Q: What does MACE-MPA-0 (machine-learned potential) give for LiRh2Si (Fm-3m)?
A: The V/N is 12.2 Å³ per atom.

Task: estimate the r2SCAN+rVV10 result for Y6Sn2SbTe3 (C2/m).
Answer: per-atom electron population of the occupied Y(4d) states 2.0, DOS-weighted average of E − EF over occupied Y 4d states -2.84 eV, per-atom electron population of the occupied Sn(5s) states 1.4, DOS-weighted average of E − EF over occupied Sn 5s states -7.39 eV, per-atom electron population of the occupied Sn(5p) states 3.3 and DOS-weighted average of E − EF over occupied Sn 5p states -1.73 eV

Task: estimate the DFT-HSE06 result for As2CrK2 (Ibam).
Answer: computed bandgap Eg for a single spin orientation 3.08 eV

Q: What does r2SCAN+U+rVV10 give for RbMnSn2Br8 (P-1)?
A: The Mn 3d PDOS at EF (states/eV/Mn atom) is 0.14, the Sn 5s PDOS at EF (states/eV/Sn atom) is 0.19, the Sn 5p PDOS at EF (states/eV/Sn atom) is 0.054 and the Br 4p PDOS at EF (states/eV/Br atom) is 0.16.

Task: estimate the r2SCAN+rVV10 result for K4Y3PaS8 (R-3m).
Answer: per-atom electron population of the occupied S(3p) states 4.9 and DOS-weighted average of E − EF over occupied S 3p states -4.34 eV

Task: estimate the DFT-r2SCAN result for BaMg6Y (P-6m2).
Answer: CIELAB lightness 85, a* 3, CIE 1976 b* coordinate 9 and chroma in the CIE L*a*b* colour space 10

Q: What does r2SCAN+rVV10 and r2SCAN give for Al2GaSb3 (Cc)?
A: The maximum thickness-shear electromechanical coupling coefficient k² is 0.3 %, the maximum effective transverse piezoelectric coefficient e31,f is 0.13 C/m² and the largest energy harvesting figure of merit e31,f²/ε is 0.1 GPa.

Task: estimate the DFT-r2SCAN result for Ba2Cu3O2Se2 (I4/mmm).
Answer: Ba 5d PDOS at EF (states/eV/Ba atom) 0.034, Cu 3d PDOS at EF (states/eV/Cu atom) 0.34, O 2p PDOS at EF (states/eV/O atom) 0.082 and Se 4p PDOS at EF (states/eV/Se atom) 0.42

Q: What does r2SCAN+rVV10 shifted to the HSE06 gap give for C16H17NO3S2 (P-1)?
A: The direct absorption onset at α = 1 μm⁻¹ is 3.14 eV, the computed absorption onset relative to the band gap is 0.02 eV, the direct absorption onset at α = 10 μm⁻¹ is 3.29 eV, the absorption coefficient at 589 nm from direct transitions is 0.00 per μm and the η_max of an ideal 0.5 μm thick solar cell (direct transitions only) is 3.1 %.

Q: What does DFT-r2SCAN give for Y3Pt8Au (R3m)?
A: The mean Bader effective charge QB of Y is 1.84 e, the mean Bader effective charge QB of Pt is -0.64 e and the mean Bader effective charge QB of Au is -0.37 e.

Task: estimate the DFT-r2SCAN result for Ag2Ge3Li3 (Pn-3m).
Answer: G 26.2 GPa, Young's modulus of elasticity 69.4 GPa, Poisson ratio 0.32, crystal density 5.82 g/cm^3, bulk modulus (K) 64.9 GPa and Ranganathan–Ostoja-Starzewski anisotropy index 0.82

Q: What does r2SCAN + SOC give for n-type carriers in open-framework silicon (Si24) (remark: The undoped crystal's own electrons and holes change the coefficient by 10 μV/K or more up to 10¹⁹ per cm³ at 900 K, and the second set's often at heavier doping and lower temperature too. Those values hang on the gap, and on giving electrons and holes the same relaxation time. r2SCAN usually makes a gap too narrow. HSE06 gives these bands a gap of 1.03 eV)?
A: The S at carrier concentration 1e+18 cm⁻³ and T = 900 K is -265 μV/K, the S at carrier concentration 1e+19 cm⁻³ and T = 900 K is -437 μV/K, the S at carrier concentration 1e+20 cm⁻³ and T = 900 K is -256 μV/K and the S at carrier concentration 1e+21 cm⁻³ and T = 900 K is -92 μV/K.

Q: What does PBEsol+DMFT give for AlGaNi (F-43m) (on the lattice of CuGaAl)?
A: The largest persistent d-electron local moment in the paramagnet is 0.033 Bohr magnetons, the maximum instantaneous local moment of a d shell is 0.953 Bohr magnetons and the mass enhancement factor is 1.088.

Task: estimate the DFT-r2SCAN result for Ca2LaNbO6 (R3).
Answer: in-plane (ab) hole effective mass 4.5 m0 and c-axis hole effective mass 5.2 m0

Task: estimate the DFT-r2SCAN result for Pd4RhSb3Sr2 (P-4m2).
Answer: per-atom electron population of the occupied Rh(4d) states 8.6, DOS-weighted average of E − EF over occupied Rh 4d states -1.53 eV, per-atom electron population of the occupied Pd(4d) states 9.4, DOS-weighted average of E − EF over occupied Pd 4d states -3.26 eV, per-atom electron population of the occupied Sb(5s) states 1.6 and DOS-weighted average of E − EF over occupied Sb 5s states -9.91 eV

Task: estimate the DFT-r2SCAN result for CdPbYb2 (Fm-3m).
Answer: minimum Yb–Cd interatomic distance 3.29 Å and minimum Yb–Pb interatomic distance 3.29 Å